## triclinic C₁₂H₁₀Br₂HgN₂ (space group P1̄)
r2SCAN+rVV10 results
E_above_hull: 246 meV per atom
energy of cohesion: 4.83 eV per atom
density ρ: 2.85 g/cc
formation energy per atom including spin-orbit coupling: -0.044 eV per atom

## C10H6Br2Cl2CuI2N2 (space group C2/c)
r2SCAN+rVV10 results
E_above_hull: 307 meV per atom
energy of cohesion: 4.55 eV per atom
density ρ: 2.93 g/cc
formation energy per atom including spin-orbit coupling: -0.013 eV per atom

## monoclinic C₁₂H₁₂Cu₂O₄S₄ (space group P2₁/c)
r2SCAN+rVV10 results
E_above_hull: 230 meV per atom
energy of cohesion: 4.71 eV per atom
density ρ: 2.02 g/cc

## triclinic C₂₂H₂₄CoN₄O₈ (space group P1̄)
r2SCAN+rVV10 results
E_above_hull: 158 meV per atom
energy of cohesion: 4.98 eV per atom
density ρ: 1.62 g/cc

## tetragonal Rb₂PtBr₂F₄ (space group I4/mmm)
r2SCAN results
E_above_hull: 47 meV per atom
energy of cohesion: 3.43 eV per atom
density ρ: 4.99 g/cc
formation energy per atom including spin-orbit coupling: -1.956 eV per atom

## monoclinic barium aluminum phosphide (BaAl₂P₂) (space group P2₁/m)
r2SCAN results
E_above_hull: 55 meV per atom
energy of cohesion: 4.07 eV per atom
density ρ: 3.47 g/cc

## monoclinic sodium scandium molybdenum oxide (Na₂Sc₂MoO₆) (space group C2/m)
r2SCAN+U results
E_above_hull: 69 meV per atom
density ρ: 3.91 g/cc

## tetragonal Na₅CuO₂Se (space group P4/mmm)
r2SCAN results
E_above_hull: 0.0 meV per atom
energy of cohesion: 3.22 eV per atom
density ρ: 2.80 g/cc

## monoclinic thallium neptunium tin selenide (TlNpSnSe₃) (space group P2₁/m)
r2SCAN+rVV10 results
E_above_hull: 55 meV per atom
energy of cohesion: 4.16 eV per atom
density ρ: 7.27 g/cc
formation energy per atom including spin-orbit coupling: -0.958 eV per atom

## Ba₅V₃O₁₂F apatite
r2SCAN results
E_above_hull: 0.0 meV per atom
energy of cohesion: 6.04 eV per atom
density ρ: 4.69 g/cc

## rhombohedral cesium rubidium potassium fluoride (Cs₃Rb₄KF₈) (space group R3̄m)
r2SCAN results
E_above_hull: 17 meV per atom
energy of cohesion: 3.66 eV per atom
density ρ: 4.07 g/cc

## monoclinic Rb₂ThI₄Br₂ (space group C2/m)
r2SCAN+rVV10 results
E_above_hull: 15 meV per atom
energy of cohesion: 3.59 eV per atom
density ρ: 4.64 g/cc
formation energy per atom including spin-orbit coupling: -1.712 eV per atom

## monoclinic potassium zinc chromium selenide (K₂Zn₂CrSe₄) (space group C2/m)
r2SCAN+rVV10 results
E_above_hull: 8 meV per atom
energy of cohesion: 3.23 eV per atom
density ρ: 4.37 g/cc

## monoclinic K(NH₃)₂Cl (space group C2/c)
r2SCAN+rVV10 results
E_above_hull: 27 meV per atom
energy of cohesion: 3.31 eV per atom
density ρ: 1.60 g/cc

## cubic barium palladium titanium oxide (Ba₂PdTiO₆) (space group Fm3̄m)
r2SCAN results
E_above_hull: 41 meV per atom
energy of cohesion: 5.49 eV per atom
density ρ: 6.80 g/cc

## Pb2(CN2)Br2 (space group C2/m)
r2SCAN+rVV10 results
E_above_hull: 0.0 meV per atom
energy of cohesion: 4.25 eV per atom
density ρ: 6.40 g/cc
formation energy per atom including spin-orbit coupling: -0.383 eV per atom